Computed values

Calculations on monoclinic NaHgAs in P21/m, no. 11 with G0W0 from HSE06 with spin-orbit coupling yield an inversion energy by G0W0 (negative if inverted) of 2.27 eV, a margin of the class by G0W0 of 2.27 eV and a lasting inversion energy by G0W0 of 2.27 eV. With G0W0 from HSE06 with spin-orbit coupling, we obtain for rhombohedral Bi2SnSe4 in R-3m, no. 166 an inversion energy by G0W0 (negative if inverted) of 0.31 eV and a margin of the class by G0W0 of 0.31 eV.